Task: estimate the r²SCAN result for chalcopyrite zinc silicon nitride.
Answer: m*<sub>DOS</sub> (electrons) 0.37 m_0, conduction band effective density of states N<sub>c</sub> at 300 K 5.5e+18 per cm³, energy separation between the two lowest conduction bands 0.03 eV, hole effective mass 1.4 m_0, m<sub>dh</sub>* 3.3 m_0 and valence-band effective DOS at 300 K 1.5e+20 per cm³

Q: What does r²SCAN+rVV10 give for cubic Rb<sub>6</sub>SbO<sub>5</sub>Cl [F-43m, no. 216]?
A: The m*<sub>DOS</sub> (electrons) is 0.47 m_0, the conduction band effective density of states N<sub>c</sub> at 300 K is 8e+18 per cm³, the energy separation between the two lowest conduction bands is 1.97 eV, the hole effective mass is 43 m_0, the m<sub>dh</sub>* is 42 m_0 and the valence-band effective DOS at 300 K is 6.7e+21 per cm³.

Q: What does r²SCAN+rVV10 give for K2PaCl4F2 [C2/m]?
A: The m*<sub>DOS</sub> (electrons) is 11 m_0, the conduction band effective density of states N<sub>c</sub> at 300 K is 8.8e+20 per cm³, the energy difference from the first conduction band to the next with the same spin is 0.01 eV, the energy offset to the CBM of the other spin channel is 0.40 eV, the m<sub>dh</sub>* is 22 m_0 and the valence-band effective DOS at 300 K is 2.6e+21 per cm³.

Task: estimate the r²SCAN result for Sb3O(PO4)3 [P21/m].
Answer: m*<sub>DOS</sub> (electrons) 2.0 m_0, conduction band effective density of states N<sub>c</sub> at 300 K 7.3e+19 per cm³, energy separation between the two lowest conduction bands 0.77 eV, hole effective mass 2.4 m_0, m<sub>dh</sub>* 3.7 m_0 and valence-band effective DOS at 300 K 1.8e+20 per cm³

Task: estimate the r²SCAN+rVV10 result for monoclinic Ba<sub>2</sub>PH [P2<sub>1</sub>/c, no. 14].
Answer: m*<sub>DOS</sub> (electrons) 0.82 m_0, conduction band effective density of states N<sub>c</sub> at 300 K 1.9e+19 per cm³, energy separation between the two lowest conduction bands 0.22 eV, hole effective mass 0.83 m_0, m<sub>dh</sub>* 1.1 m_0 and valence-band effective DOS at 300 K 3e+19 per cm³

Task: estimate the r²SCAN+U result for Na2MgCrF7 [Imma].
Answer: m*<sub>DOS</sub> (electrons) 8.7 m_0, conduction band effective density of states N<sub>c</sub> at 300 K 6.5e+20 per cm³, energy difference from the first conduction band to the next with the same spin 0.00 eV, energy offset to the CBM of the other spin channel 0.79 eV, hole effective mass 14 m_0 and m<sub>dh</sub>* 12 m_0

Q: What does r²SCAN give for triclinic GaKSi<sub>3</sub>O<sub>8</sub> [P-1, no. 2]?
A: The m*<sub>DOS</sub> (electrons) is 0.51 m_0, the conduction band effective density of states N<sub>c</sub> at 300 K is 9.1e+18 per cm³, the energy separation between the two lowest conduction bands is 2.38 eV, the hole effective mass is 7.3 m_0, the m<sub>dh</sub>* is 10 m_0 and the valence-band effective DOS at 300 K is 8.1e+20 per cm³.

Q: What does r²SCAN give for monoclinic TiHf<sub>2</sub>Mg<sub>3</sub>N<sub>6</sub> [C2/m, no. 12]?
A: The m*<sub>DOS</sub> (electrons) is 0.76 m_0, the conduction band effective density of states N<sub>c</sub> at 300 K is 1.6e+19 per cm³, the energy separation between the two lowest conduction bands is 0.94 eV, the hole effective mass is 0.65 m_0, the m<sub>dh</sub>* is 1.1 m_0 and the valence-band effective DOS at 300 K is 2.7e+19 per cm³.

Q: What does r²SCAN give for Ba3MgRhO6 [R-3c]?
A: The m*<sub>DOS</sub> (electrons) is 4.1 m_0, the conduction band effective density of states N<sub>c</sub> at 300 K is 2.1e+20 per cm³, the energy difference from the first conduction band to the next with the same spin is 0.00 eV, the energy offset to the CBM of the other spin channel is 2.40 eV, the hole effective mass is 3.2 m_0 and the m<sub>dh</sub>* is 2.1 m_0.

Q: What does r²SCAN+rVV10 give for Hg3BeSe4 [I-42m]?
A: The m*<sub>DOS</sub> (electrons) is 0.043 m_0, the conduction band effective density of states N<sub>c</sub> at 300 K is 2.3e+17 per cm³, the energy separation between the two lowest conduction bands is 2.13 eV, the hole effective mass is 0.57 m_0, the m<sub>dh</sub>* is 1.1 m_0 and the valence-band effective DOS at 300 K is 2.7e+19 per cm³.

Task: estimate the r²SCAN result for NaGe3AsP2 [Pmc21].
Answer: m*<sub>DOS</sub> (electrons) 0.44 m_0, conduction band effective density of states N<sub>c</sub> at 300 K 7.3e+18 per cm³, energy separation between the two lowest conduction bands 0.47 eV, hole effective mass 0.83 m_0, m<sub>dh</sub>* 1.8 m_0 and valence-band effective DOS at 300 K 6.3e+19 per cm³

Q: What does r²SCAN give for trigonal Cm<sub>2</sub>O<sub>2</sub>S [P-3m1, no. 164]?
A: The m*<sub>DOS</sub> (electrons) is 1.0 m_0, the conduction band effective density of states N<sub>c</sub> at 300 K is 2.6e+19 per cm³, the energy difference from the first conduction band to the next with the same spin is 0.16 eV, the hole effective mass is 1.7 m_0, the m<sub>dh</sub>* is 3.1 m_0 and the valence-band effective DOS at 300 K is 1.4e+20 per cm³.

Q: What does r²SCAN give for orthorhombic Rb<sub>2</sub>Al<sub>2</sub>O<sub>7</sub>H<sub>6</sub> [Aea2, no. 41]?
A: The m*<sub>DOS</sub> (electrons) is 0.46 m_0, the conduction band effective density of states N<sub>c</sub> at 300 K is 7.8e+18 per cm³, the energy separation between the two lowest conduction bands is 1.48 eV, the hole effective mass is 9.3 m_0, the m<sub>dh</sub>* is 7.1 m_0 and the valence-band effective DOS at 300 K is 4.7e+20 per cm³.

Task: estimate the r²SCAN result for tetragonal MnLiKSe<sub>2</sub> [I-4m2, no. 119].
Answer: m*<sub>DOS</sub> (electrons) 1.5 m_0, conduction band effective density of states N<sub>c</sub> at 300 K 4.6e+19 per cm³, energy difference from the first conduction band to the next with the same spin 0.10 eV, hole effective mass 1.0 m_0, m<sub>dh</sub>* 1.1 m_0 and valence-band effective DOS at 300 K 2.7e+19 per cm³

Q: What does r²SCAN give for monoclinic Ba<sub>2</sub>CaH<sub>6</sub>P<sub>4</sub>O<sub>16</sub> [P2<sub>1</sub>/c, no. 14]?
A: The m*<sub>DOS</sub> (electrons) is 0.49 m_0, the conduction band effective density of states N<sub>c</sub> at 300 K is 8.7e+18 per cm³, the energy separation between the two lowest conduction bands is 0.84 eV, the hole effective mass is 15 m_0, the m<sub>dh</sub>* is 16 m_0 and the valence-band effective DOS at 300 K is 1.6e+21 per cm³.

Q: What does r²SCAN give for cubic strontium scandate (SrSc<sub>2</sub>O<sub>4</sub>) [Fd-3m, no. 227]?
A: The m*<sub>DOS</sub> (electrons) is 1.5 m_0, the conduction band effective density of states N<sub>c</sub> at 300 K is 4.6e+19 per cm³, the energy separation between the two lowest conduction bands is 0.00 eV, the hole effective mass is 1.7 m_0, the m<sub>dh</sub>* is 6.1 m_0 and the valence-band effective DOS at 300 K is 3.8e+20 per cm³.

Q: What does r²SCAN+rVV10 give for Cs7SbH2Br2 [Imm2]?
A: The m*<sub>DOS</sub> (electrons) is 0.44 m_0, the conduction band effective density of states N<sub>c</sub> at 300 K is 7.3e+18 per cm³, the energy separation between the two lowest conduction bands is 0.54 eV, the hole effective mass is 1.6 m_0, the m<sub>dh</sub>* is 2.3 m_0 and the valence-band effective DOS at 300 K is 8.8e+19 per cm³.

Task: estimate the r²SCAN+rVV10 result for monoclinic Na<sub>2</sub>Cs<sub>2</sub>P<sub>2</sub>S<sub>6</sub> [C2/m, no. 12].
Answer: m*<sub>DOS</sub> (electrons) 0.72 m_0, conduction band effective density of states N<sub>c</sub> at 300 K 1.5e+19 per cm³, energy separation between the two lowest conduction bands 0.56 eV, hole effective mass 1.6 m_0, m<sub>dh</sub>* 2.3 m_0 and valence-band effective DOS at 300 K 8.8e+19 per cm³

Q: What does r²SCAN give for monoclinic LaNa<sub>9</sub>Si<sub>4</sub>S<sub>12</sub> [C2, no. 5]?
A: The m*<sub>DOS</sub> (electrons) is 4.5 m_0, the conduction band effective density of states N<sub>c</sub> at 300 K is 2.4e+20 per cm³, the energy separation between the two lowest conduction bands is 0.15 eV, the hole effective mass is 4.2 m_0, the m<sub>dh</sub>* is 6.4 m_0 and the valence-band effective DOS at 300 K is 4e+20 per cm³.

Q: What does r²SCAN+rVV10 give for rhombohedral MgRb<sub>4</sub>Cl<sub>6</sub> [R-3c, no. 167]?
A: The m*<sub>DOS</sub> (electrons) is 0.44 m_0, the conduction band effective density of states N<sub>c</sub> at 300 K is 7.3e+18 per cm³, the energy separation between the two lowest conduction bands is 1.00 eV, the hole effective mass is 25 m_0, the m<sub>dh</sub>* is 22 m_0 and the valence-band effective DOS at 300 K is 2.5e+21 per cm³.

Q: What does r²SCAN+U give for orthorhombic WZrMn<sub>2</sub>O<sub>8</sub> [Cmmm, no. 65]?
A: The m*<sub>DOS</sub> (electrons) is 2.9 m_0, the conduction band effective density of states N<sub>c</sub> at 300 K is 1.3e+20 per cm³, the energy difference from the first conduction band to the next with the same spin is 0.63 eV, the hole effective mass is 1.5 m_0, the m<sub>dh</sub>* is 2.2 m_0 and the valence-band effective DOS at 300 K is 8.2e+19 per cm³.

Q: What does r²SCAN+rVV10 give for trigonal RbCsB<sub>2</sub>Br<sub>8</sub> [P-3, no. 147]?
A: The m*<sub>DOS</sub> (electrons) is 0.49 m_0, the conduction band effective density of states N<sub>c</sub> at 300 K is 8.7e+18 per cm³, the energy separation between the two lowest conduction bands is 0.16 eV, the hole effective mass is 6.6 m_0, the m<sub>dh</sub>* is 9.5 m_0 and the valence-band effective DOS at 300 K is 7.3e+20 per cm³.

Task: estimate the r²SCAN+rVV10 result for C10H8Br2N2Pb [C2/c].
Answer: m*<sub>DOS</sub> (electrons) 2.4 m_0, conduction band effective density of states N<sub>c</sub> at 300 K 9.4e+19 per cm³, energy separation between the two lowest conduction bands 0.73 eV, hole effective mass 2.9 m_0, m<sub>dh</sub>* 2.5 m_0 and valence-band effective DOS at 300 K 1e+20 per cm³

Task: estimate the r²SCAN+U result for tetragonal NbFeMg<sub>30</sub>O<sub>32</sub> [P4/mmm, no. 123].
Answer: m*<sub>DOS</sub> (electrons) 11 m_0, conduction band effective density of states N<sub>c</sub> at 300 K 8.6e+20 per cm³, energy difference from the first conduction band to the next with the same spin 0.10 eV, energy offset to the CBM of the other spin channel 0.21 eV, m<sub>dh</sub>* 21 m_0 and valence-band effective DOS at 300 K 2.4e+21 per cm³

Task: estimate the r²SCAN+U result for cubic FeFr<sub>3</sub>F<sub>6</sub> [Fm-3m, no. 225].
Answer: m*<sub>DOS</sub> (electrons) 38 m_0, conduction band effective density of states N<sub>c</sub> at 300 K 5.8e+21 per cm³, energy difference from the first conduction band to the next with the same spin 0.00 eV, m<sub>dh</sub>* 32 m_0, valence-band effective DOS at 300 K 4.5e+21 per cm³ and VB1–VB2 splitting in the spin channel of the VBM 0.00 eV

Q: What does r²SCAN give for monoclinic Na<sub>2</sub>K<sub>4</sub>Si<sub>6</sub>O<sub>15</sub> [C2/c, no. 15]?
A: The m*<sub>DOS</sub> (electrons) is 0.52 m_0, the conduction band effective density of states N<sub>c</sub> at 300 K is 9.3e+18 per cm³, the energy separation between the two lowest conduction bands is 1.08 eV, the hole effective mass is 47 m_0, the m<sub>dh</sub>* is 18 m_0 and the valence-band effective DOS at 300 K is 2e+21 per cm³.

Q: What does r²SCAN give for elpasolite InKRb2F6?
A: The m*<sub>DOS</sub> (electrons) is 0.56 m_0, the conduction band effective density of states N<sub>c</sub> at 300 K is 1e+19 per cm³, the energy separation between the two lowest conduction bands is 3.29 eV, the hole effective mass is 3.3 m_0, the m<sub>dh</sub>* is 19 m_0 and the valence-band effective DOS at 300 K is 2e+21 per cm³.

Task: estimate the r²SCAN+rVV10 result for Ba2PCl [R-3m].
Answer: m*<sub>DOS</sub> (electrons) 1.1 m_0, conduction band effective density of states N<sub>c</sub> at 300 K 3e+19 per cm³, energy separation between the two lowest conduction bands 2.29 eV, hole effective mass 3.8 m_0, m<sub>dh</sub>* 11 m_0 and valence-band effective DOS at 300 K 8.9e+20 per cm³

Task: estimate the r²SCAN result for KAuH3 [I4/mmm].
Answer: m*<sub>DOS</sub> (electrons) 2.5 m_0, conduction band effective density of states N<sub>c</sub> at 300 K 1e+20 per cm³, energy separation between the two lowest conduction bands 0.98 eV, hole effective mass 0.30 m_0, m<sub>dh</sub>* 1.2 m_0 and valence-band effective DOS at 300 K 3.3e+19 per cm³

Task: estimate the r²SCAN+rVV10 result for Cu2MgSnTe4 [I-42m].
Answer: m*<sub>DOS</sub> (electrons) 0.42 m_0, conduction band effective density of states N<sub>c</sub> at 300 K 6.8e+18 per cm³, energy separation between the two lowest conduction bands 1.20 eV, hole effective mass 0.56 m_0, m<sub>dh</sub>* 1.4 m_0 and valence-band effective DOS at 300 K 4e+19 per cm³

Q: What does r²SCAN+rVV10 give for rhombohedral PuH<sub>2</sub>Cl [R-3m, no. 166]?
A: The m*<sub>DOS</sub> (electrons) is 34 m_0, the conduction band effective density of states N<sub>c</sub> at 300 K is 4.9e+21 per cm³, the energy difference from the first conduction band to the next with the same spin is 0.01 eV, the hole effective mass is 9.5 m_0, the m<sub>dh</sub>* is 15 m_0 and the valence-band effective DOS at 300 K is 1.4e+21 per cm³.

Task: estimate the r²SCAN result for Co2Ge3Se3 [R-3].
Answer: m*<sub>DOS</sub> (electrons) 5.8 m_0, conduction band effective density of states N<sub>c</sub> at 300 K 3.5e+20 per cm³, energy separation between the two lowest conduction bands 0.00 eV, hole effective mass 0.25 m_0, m<sub>dh</sub>* 0.23 m_0 and valence-band effective DOS at 300 K 2.8e+18 per cm³